First-principles data

## AcGaO3 in Pm-3m
HSE06, with r²SCAN's spin-orbit correction results
calculated photodiode Eg: 4.91 eV